| crystal | space group | theory | remark | result |
|---|---|---|---|---|
| Co1 Pd1 Pt1 Ru1 | Pmmm | DFT-PBEsol | without LO-TO splitting | highest Γ-point phonon frequency 234 1/cm |
| Al5 Au3 Mg1 | P4/nmm | DFT (r2SCAN) | - | magnetic moment 0.00 μB/atom |